Computed values

According to r2SCAN+SOC, CuGa2AsS2 (space group I-4m2) (remark: The undoped crystal's own electrons and holes change the coefficient by 10 μV/K or more up to 10¹⁹ per cm³ at 600 K and up to 10¹⁹ at 900 K, and the second set's often at heavier doping and lower temperature too. Those values, of which some even have their sign reversed, hang on the gap, and on giving electrons and holes the same relaxation time. r2SCAN usually makes a gap too narrow. HSE06 gives these bands a gap of 1.14 eV) has a Seebeck tensor component Saa at room temperature without doping of -413 μV K⁻¹, a Seebeck tensor component Saa at 600 K without doping of -202 μV K⁻¹, a Seebeck tensor component Saa at 900 K without doping of -136 μV K⁻¹, a Seebeck coefficient along c at zero doping and T = 300 K of -439 μV K⁻¹, a Seebeck coefficient along c at zero doping and T = 600 K of -209 μV K⁻¹ and a Seebeck coefficient along c at zero doping and T = 900 K of -146 μV K⁻¹.
According to r2SCAN+SOC, electrons in the conduction band of Sr2AgO2F (space group R-3m) has a Seebeck coefficient at room temperature and a carrier concentration of 1e+18 cm⁻³ of -468 μV K⁻¹, a Seebeck coefficient at room temperature and a carrier concentration of 1e+19 cm⁻³ of -273 μV K⁻¹, a Seebeck coefficient at room temperature and a carrier concentration of 1e+20 cm⁻³ of -106 μV K⁻¹ and a Seebeck coefficient at room temperature and a carrier concentration of 1e+21 cm⁻³ of -30 μV K⁻¹.
At the r2SCAN+rVV10 level, In4SnTe4 (space group I-4) (temperature: 300) shows a phonon thermal conductivity κph in the direction where it is highest, from the Boltzmann equation with r2SCAN at room temperature of 2.90 W/m-K, an average LTC at room temperature excluding isotope scattering, from r2SCAN Boltzmann transport calculations of 2.72 W/m-K, a four-phonon contribution to the total scattering rate of heat-carrying phonons at room temperature (BTE, r2SCAN) of 10.0 %, a cutoff MFP giving half of the total lattice thermal conductivity at room temperature by the BTE with the r2SCAN meta-GGA of 99.5 nm, a lattice contribution to the thermal conductivity along a at room temperature (Boltzmann transport, r2SCAN functional) of 2.90 W/m-K and a lattice thermal cond. κ_latt ∥ b (T = 300 K, r2SCAN, Boltzmann eq.) of 2.90 W/m-K.
According to r2SCAN+rVV10, Cd4MnSe5 (space group I-4) has a VB1–VB2 splitting in the spin channel of the VBM of 0.00 eV.
At the r2SCAN+rVV10 level, a hexagonal Cr2AlC(0001)/orthorhombic Pd3B(010) junction shows a work of separation of 4.36 J/m², a shortest interatomic distance across the interface of 2.47 Å and a ΔΦ (Cr2AlC relative to Pd3B) of 0.09 eV.
At the r²SCAN level, ErNi4P2 (space group P42/mnm) shows an interband contribution to ε2 at 0.5 eV of 110, an interband contribution to ε2 at 0.75 eV of 52, an interband contribution to ε2 at 1 eV of 31, an interband contribution to ε2 at 1.25 eV of 24, an interband contribution to ε2 at 1.5 eV of 19 and an interband contribution to ε2 at 2 eV of 13.
According to r2SCAN+rVV10, Na2LiNpCl8 (space group P2/m) has a formation energy relative to the convex hull of 86 meV atom⁻¹, a cohesive energy per atom of 3.54 eV atom⁻¹, a ρ_calc of 3.06 g/cc and a formation energy E_f calculated with spin–orbit coupling (SOC) of -1.941 eV atom⁻¹.
At the r²SCAN level, Ca4PdPt (space group C2/c) shows a nearest-neighbour Ca–Pd distance of 2.90 Å and a nearest-neighbour Ca–Pt distance of 2.96 Å.
According to r²SCAN, Y2Al2C3 (space group R-3m) has a bulk modulus B0 of 144 GPa.
At the r²SCAN level, Pd3Au2Al2 (space group C2/m) shows a free-carrier plasma frequency of 6.15 eV, a Fermi velocity vF (rms) of 8.56 ×10⁵ m/s, a ρλ of 11.4 ×10⁻¹⁶ Ω m², a plasma frequency along the direction where it is lowest of 5.21 eV, a plasma frequency along the direction where it is highest of 6.66 eV and a resistivity × MFP along the best axis of 9.62 ×10⁻¹⁶ Ω m².
According to r²SCAN, Gd2GeO5 (space group C2/c) has a shear elastic modulus of 49.4 GPa, a Young modulus of 121 GPa, a Poisson ratio of 0.23, a ρ_calc of 6.63 g/cc, a bulk modulus under hydrostatic loading of 70.7 GPa and a universal anisotropy index A^U of 0.93. Experimentally, Gd2GeO5 (P21/c) has a density of 7.07 g/cm³.
At the HSE06 level, Ga2SnBi2(101) (space group I4/mmm) (11.2 Å film) shows a work function φ of 4.2 eV.